{"compound": "BaRu2SiP", "space_group": "I4mm", "method": "PET-OMat-S (machine-learned potential)", "formation energy from the elements [eV per atom]": -0.75}
{"compound": "Zr3Rh2PdZn2Al", "space_group": "Amm2", "method": "r2SCAN", "formation energy from the elements [eV per atom]": -0.75}
{"compound": "PbInNpBr6", "space_group": "P-31c", "method": "r²SCAN+U", "zz component of the Pb electric-field-gradient tensor in its principal axis system [×10²¹ V/m²]": 3.90, "EFG asymmetry (Pb)": 0.00, "zz component of the In electric-field-gradient tensor in its principal axis system [×10²¹ V/m²]": 0.50, "EFG asymmetry (In)": 0.00, "magnitude of C_Q(In) [MHz]": 9.38, "In NQR frequency ν_NQR (highest line) [MHz]": 1.56}
{"compound": "AgZn4 (001) surface", "space_group": "C2/m", "system": "5.5 Å film", "method": "r²SCAN+SOC", "remark": "doubtful", "DOS within ~0.2 eV of E_F [states/eV per atom]": 0.327}
{"compound": "Cr4CH3", "space_group": "Pm-3m", "method": "OFR2", "largest atomic magnetic moment [μB]": 2.09, "volume magnetization μ_0M [T]": 0.03, "unsigned degree of spin polarisation at E_F [%]": 56}
{"compound": "Cs3In2Br9 (10-10) surface", "space_group": "P63/mmc", "system": "terminated by half a plane of Cs over Br", "method": "r²SCAN+rVV10", "directionally averaged tensile surface stress [N/m]": 0.0}
{"compound": "Ca2BiVO6", "space_group": "Cmc21", "method": "r2SCAN", "incompressibility [GPa]": 69}
{"compound": "La2RuGa6", "space_group": "Fm-3m", "method": "r2SCAN", "reflectance (λ = 450 nm) [%]": 55, "reflectance (λ = 550 nm) [%]": 48, "reflectance (λ = 633 nm) [%]": 52, "reflectance (λ = 650 nm) [%]": 52}
{"compound": "Mg2NF(101) [I41/amd]/TlBiS2(0001) [R-3m]", "method": "r²SCAN+rVV10", "W_sep [J/m2]": 0.254, "shortest interatomic distance across the interface [Å]": 2.81, "interfacial dipole [eV]": -0.421}
{"compound": "AgC3N2H6S", "space_group": "P-1", "system": "holes", "method": "r²SCAN with spin–orbit coupling", "Seebeck coefficient at room temperature and a carrier concentration of 1e+18 cm⁻³ [μV K⁻¹]": 701, "Seebeck coefficient at room temperature and a carrier concentration of 1e+19 cm⁻³ [μV K⁻¹]": 503, "Seebeck coefficient at room temperature and a carrier concentration of 1e+20 cm⁻³ [μV K⁻¹]": 307, "Seebeck coefficient at room temperature and a carrier concentration of 1e+21 cm⁻³ [μV K⁻¹]": 124}
{"compound": "polar orthorhombic hafnium oxide", "system": "nickel interstitial migration, q=0", "method": "RPA+ on HSE06's orbitals", "remark": "this method missed its lab check", "diffusion barrier along [0 0 1] [eV]": 1.00}
{"compound": "Pd2Au2Sn", "space_group": "I4/mmm", "system": "on the lattice of Pd2Au2Al", "method": "BEEF-vdW", "DOS within ~0.2 eV of E_F [states/eV per atom]": 0.367}
{"compound": "Cu2SnTe3", "space_group": "Imm2", "system": "+1% biaxial strain in the (010) plane", "method": "HSE06", "total energy per atom referenced to zero strain [meV/atom]": 1.709, "average in-plane normal stress (+ tensile, − compressive) [GPa]": 0.929}
{"compound": "CaAu12", "space_group": "I4/mmm", "method": "r2SCAN", "zz component of the Ca electric-field-gradient tensor in its principal axis system [×10²¹ V/m²]": 0.74, "EFG asymmetry (Ca)": 0.00, "magnitude of C_Q(Ca) [MHz]": 0.728, "Ca NQR frequency ν_NQR (highest line) [MHz]": 0.156}
{"compound": "crystalline Ti3Al/Al2O3 gate stack, with 4.5 interfacial O atoms per nm²", "method": "r2SCAN", "remark": "a learned potential made the glass; this method failed its lab check", "EWF [eV]": 3.734}
{"compound": "MgCoB", "space_group": "P4/nmm", "system": "neutral cobalt antisite on the boron site (Co_B), 24-atom cell, from the pure elements", "method": "SevenNet-0 (machine-learned potential)", "remark": "doubtful: it relaxed to a cell whose proportions differ from the given one's by over 8%", "defect formation enthalpy ΔH_f [eV]": 2.12}
{"compound": "calcium manganese pyrophosphate", "space_group": "P-1", "system": "at 600 K", "method": "r²SCAN+U", "third-order anharmonic force in classically sampled thermal configurations as a percent of the harmonic force": 18, "100 × τ_4ph⁻¹/τ_total⁻¹ for heat-carrying modes": 23, "percentage contribution of tunneling to thermal conductivity": 45}
{"compound": "Sb3AsTe6", "space_group": "P21/m", "method": "G0W0 from r²SCAN", "calculated G0W0 band gap to which the spectrum is shifted [eV]": 0.33, "calculated G₀W₀ quasiparticle band gap [eV]": 0.33}
{"compound": "La(0001) [P63/mmc]/LaN(100) [Fm-3m] contact", "method": "r²SCAN+rVV10 with HSE06 band edges", "remark": "this method failed a lab check: a barrier's change between two metals on one substrate", "electron barrier height [eV]": -0.58, "hole barrier height [eV]": 1.22}
{"compound": "Ba2GaAsO", "space_group": "P21/m", "method": "r²SCAN+rVV10", "vibrational free energy F_vib at T = 50 K [meV/atom]": 27, "vibrational free energy F_vib at T = 100 K [meV/atom]": 22, "vibrational free energy F_vib at T = 200 K [meV/atom]": -3, "vibrational free energy F_vib at T = 298 K [meV/atom]": -38, "vibrational free energy F_vib at T = 600 K [meV/atom]": -189, "vibrational free energy F_vib at T = 1000 K [meV/atom]": -449}
{"compound": "Cs3TaTe2Po2", "space_group": "Fmm2", "method": "r²SCAN+rVV10", "formation energy from the elements [eV per atom]": -0.87}
{"compound": "Al3AsP2", "space_group": "Imm2", "method": "HSE06", "calculated bandgap energy [eV]": 2.12}
{"compound": "CrRu5Ga4", "space_group": "P4/mmm", "method": "r²SCAN with spin–orbit coupling", "MCA constant [MJ/m³]": 0.65, "magnetocrystalline anisotropy energy [meV per magnetic atom]": 0.54}
{"compound": "Cu2ZnGeSe2S2", "space_group": "Fmm2", "method": "r2SCAN", "formation energy from the elements [eV per atom]": -0.49}
{"compound": "Cs2LiCdBr5", "space_group": "Cmc21", "method": "r²SCAN+rVV10", "zz component of the Li electric-field-gradient tensor in its principal axis system [×10²¹ V/m²]": 0.081, "EFG asymmetry (Li)": 0.83, "magnitude of C_Q(Li) [MHz]": 0.078, "Li NQR frequency ν_NQR (highest line) [MHz]": 0.043, "zz component of the Cd electric-field-gradient tensor in its principal axis system [×10²¹ V/m²]": -7.40, "EFG asymmetry (Cd)": 0.58}
{"compound": "TiW2", "space_group": "I4/mmm", "method": "r2SCAN", "DOS at the Fermi level (SOC included) [per eV per atom]": 0.85, "binding energy per atom relative to free atoms (SOC included) [eV per atom]": 6.63}
{"compound": "Na5Li3Br8", "space_group": "R-3m", "method": "r2SCAN", "E_above_hull [meV/atom]": 15, "cohesive energy [eV per atom]": 3.07, "volumetric mass density [g/cc]": 3.33}
{"compound": "L12 ZrPt3", "space_group": "Pm-3m", "system": "temperature: 1600", "method": "PET-MAD corrected by r²SCAN", "difference between the highest and lowest linear thermal expansion coefficients along the crystallographic axes over 300–1600 K, from molecular dynamics with a DFT-corrected machine-learning potential [ppm/K]": 0.0}
{"compound": "Tl2InPaCl8", "space_group": "P2/m", "method": "r²SCAN+rVV10", "calculated direct band gap with SOC [eV]": 0.85}
{"compound": "ZrCoZn", "space_group": "Imma", "method": "r2SCAN", "volumetric mass density [g/cc]": 7.80, "energy above the convex hull of competing phases [meV/atom]": 75, "cohesive energy [eV per atom]": 4.20, "DOS at E_F [per eV per atom]": 0.66}
{"compound": "LuMg(NO3)5", "space_group": "P1", "method": "HSE06", "net spin moment [μB/atom]": 0.00}
{"compound": "Li2CaSiSe4", "space_group": "I-42m", "method": "r2SCAN", "E_above_hull [meV/atom]": 17, "cohesive energy [eV per atom]": 3.83, "volumetric mass density [g/cc]": 3.66}